Computed values

Q: What does r2SCAN meta-GGA give for ScIn3S6 (P21/m)?
A: The ratio of bulk modulus to shear modulus is 2.58, the longitudinal sound velocity is 4.81 km/s, the transverse sound velocity is 2.43 km/s, the average elastic wave velocity vm is 2.72 km/s, the Debye temperature (ΘD) is 294 K and the minimum phonon thermal conductivity is 0.71 W/(m K).

Q: What does r2SCAN meta-GGA give for alpha-BeH2?
A: The ratio of bulk modulus to shear modulus is 1.03, the longitudinal sound velocity is 8.91 km/s, the transverse sound velocity is 5.80 km/s, the average elastic wave velocity vm is 6.36 km/s, the Debye temperature (ΘD) is 956 K and the minimum phonon thermal conductivity is 2.9 W/(m K).

Q: What does r2SCAN meta-GGA give for TlCu3S2 (C2/m)?
A: The ratio of bulk modulus to shear modulus is 2.89, the longitudinal sound velocity is 3.23 km/s, the transverse sound velocity is 1.57 km/s, the average elastic wave velocity vm is 1.76 km/s, the Debye temperature (ΘD) is 201 K and the minimum phonon thermal conductivity is 0.52 W/(m K).

Task: estimate the r2SCAN meta-GGA result for Fe6GdSn6 (Cmcm) (remark: metallic, and in good metals electrons carry most of the heat).
Answer: ratio of bulk modulus to shear modulus 1.58, longitudinal sound velocity 4.62 km/s, transverse sound velocity 2.71 km/s, average elastic wave velocity vm 3.00 km/s, Debye temperature (ΘD) 343 K and minimum phonon thermal conductivity 0.82 W/(m K)